{"formula": "AlOSc3", "sg": "Cmmm", "xc": "r2SCAN", "bulk elastic modulus [GPa]": 101}
{"formula": "AuBa2Sn2Zn", "sg": "P-6m2", "xc": "r2SCAN", "bulk elastic modulus [GPa]": 43}
{"formula": "MoNbPdZr", "sg": "F-43m", "xc": "MACE-MPA-0 (machine-learned potential)", "bulk elastic modulus [GPa]": 178}
{"formula": "C10H20Br2GeS4", "sg": "P2/c", "xc": "r2SCAN+rVV10", "bulk elastic modulus [GPa]": 12}
{"formula": "CaIr2TaZr", "sg": "I-4m2", "xc": "r2SCAN", "bulk elastic modulus [GPa]": 146}
{"formula": "CuGaPd", "sg": "P3m1", "xc": "r2SCAN", "bulk elastic modulus [GPa]": 152}
{"formula": "AsCa2PRh2", "sg": "Pmc2_1", "xc": "r2SCAN", "bulk elastic modulus [GPa]": 91}
{"formula": "PPdRu", "sg": "P4/nmm", "xc": "PBEsol", "bulk elastic modulus [GPa]": 182}